| formula | symmetry | system | method | remark | result | lab value |
|---|---|---|---|---|---|---|
| NpCaKCl6 | P-31c | - | DFT-HSE06 | - | calculated energy band gap 3.84 eV | - |
| luzonite (Cu3AsS4) | - | arsenic vacancy, at the defect's most favorable μ limit | r²SCAN with HSE06 band edges | further charges may be stable | defect formation energy ΔH_D,q (q = +1, E_F = E_V) 1.12 eV; defect formation energy ΔH_D,q (q = -1, E_F = E_V) 2.22 eV; defect formation energy ΔH_D,q (q = -2, E_F = E_V) 3.16 eV; defect formation energy ΔH_D,q (q = -3, E_F = E_V) 4.50 eV | - |
| Bi2Ni4ZrHf2Sb2 | I-42m | - | DFT-r2SCAN | - | K/μ 1.74; longitudinal wave velocity 4.49 km/s; transverse sound velocity 2.56 km/s; mean sound velocity v_m 2.85 km/s; Θ_D 309 K; minimum lattice thermal conductivity 0.71 W/(m K) | - |
| TiO2-B | - | zirconium substitutional on titanium (6-fold site), 1 in every 12 substituted | r²SCAN0 | - | calculated largest E_g near the Fermi energy 5.631 eV; calculated electronic gap between occupied and empty levels 5.631 eV | TiO2 (TiO2 (B), C2/m): band gap = 3.0 eV (n-type) |
| MgBi4O8 | P1 | - | DFT-r2SCAN | - | peak center of the strongest Raman line 608 1/cm; integrated intensity of the strongest Raman line as a percentage of the total 16; Raman efficiency of the strongest peak 3300 ×10⁻⁹ per cm per sr; Raman efficiency (total) 21000 ×10⁻⁹ per cm per sr; average electronic contribution to the dielectric constant 5.92 | - |
| Ag4Au4Si | I4/mmm | - | DFT-r2SCAN | - | ρ_calc 13.45 g/cm^3; ⟨d_NN⟩ 2.769 Å; unit cell dimension a 9.347 Å; unit-cell parameter c 3.526 Å; average distance from the Si site to its 12 nearest neighbors 2.886 Å | - |
| InIrMg | P4_2/mmc | (100) surface | DFT-r2SCAN | - | vacuum work function 3.75 eV | - |
| LiYGe2O6 | C2/c | - | r²SCAN shifted to the HSE06 gap | - | static index of refraction (electronic only) 1.73; high-frequency dielectric constant ε_∞ 2.99; optical constant n at 589 nm 1.75; birefringence Δn at long wavelengths 0.022; optical anisotropy Δn (589 nm) 0.022; Abbe value 51 | - |
| Ag2Sc2HfS6 | P-31m | - | DFT-r2SCAN | - | K_0 66 GPa | - |
| FeRbF6 | R-3 | - | r²SCAN+U | - | K_0 19 GPa | - |
| VZn4PN6 | Cm | - | DFT-PBEsol | without LO-TO splitting | ω_max(Γ) 911 1/cm | - |
| Sr4Al6O12Te | I-43m | N on O's site | r²SCAN, against HSE06's band edges | - | dopant acceptor ionization energy E_A − E_V 1.21 eV; distance of the deepest charge transition level from the closer band edge 1.21 eV | - |
| Ti3SnO8 | P2 | - | derived from a search for surface states (r²SCAN) | - | surface-to-bulk band gap ratio (semilocal DFT) 89 % | - |
| TlCsI2Br6 | P-1 | - | r²SCAN+rVV10 | - | EFG tensor eigenvalue V_zz for Cs 4.79 ×10²¹ V/m²; EFG asymmetry (Cs) 0.71; magnitude of e²qQ/h at the Cs site 0.397 MHz; position of the highest-frequency peak in the cesium NQR spectrum 0.081 MHz; EFG tensor eigenvalue V_zz for Tl -37.1 ×10²¹ V/m²; EFG asymmetry (Tl) 0.26 | - |
| GeSi15 | P-1 | (113) surface, outermost layer GeSi15, subsurface GeSi15, from the bulk band edges | DFT-r2SCAN | - | surface electron affinity (EA) 4.27 eV | - |
| BiAg5F8 | I-4m2 | electron carriers | r²SCAN+SOC | - | thermopower at 900 K for a doping level of 1e+18 cm⁻³ -707 uV/K; thermopower at 900 K for a doping level of 1e+19 cm⁻³ -508 uV/K; thermopower at 900 K for a doping level of 1e+20 cm⁻³ -311 uV/K; thermopower at 900 K for a doping level of 1e+21 cm⁻³ -126 uV/K | - |
| SnLa3O | Pm-3m | (111) surface | r²SCAN+rVV10 | - | vacuum work function 3.26 eV | - |
| Zn56Mg7GeO64 | Cm | - | DFT-r2SCAN | - | ρ_calc 5.39 g/cm^3; decomposition energy (negative if stable) 22 meV atom⁻¹; cohesive energy per atom 3.95 eV/atom; N(E_F) 0.02 per eV per atom | - |
| HfNb3Ta2C6 | P3m1 | - | DFT-r2SCAN | - | atomic volume 11.4 Å^3/atom | - |
| Cs2Te3 | Cmc2_1 | cesium vacancy, 4a (0, 0.08, 0) | r²SCAN+rVV10 with HSE06 band edges | - | donor level (+1/0) above E_v 0.22 eV; donor level (+1/0) below E_c 0.95 eV; acceptor level (0/-1) above E_v 0.41 eV; acceptor level (0/-1) below E_c 0.75 eV | - |
| InCr3Te3 | P63/m | - | r²SCAN+SOC | - | magnetocrystalline anisotropy coefficient -1.80 MJ/m³; E_MCA -0.68 meV per magnetic atom | - |
| 57R-SiC | R3m | - | DFT-r2SCAN | - | static k value 9.9 | SiC (phase not stated): static permittivity = 10.03 |
| In2S5 | Cc | - | DFT-r2SCAN | signs depend on the cell's orientation | second-order non-linear optical coefficient d11 -13.5 pm/V; second-order non-linear optical coefficient d32 -8.12 pm/V; second-order non-linear optical coefficient d33 7.46 pm/V; second-order non-linear optical coefficient d12 -7.42 pm/V; second-order non-linear optical coefficient d13 2.98 pm/V; second-order non-linear optical coefficient d31 -2.34 pm/V | - |
| L-SbOF | - | fluorine self-interstitial, at the defect's most favorable μ limit | r²SCAN+rVV10 with HSE06 band edges | - | defect formation energy ΔH_D,q (q = -1, E_F = E_V) 2.53 eV | - |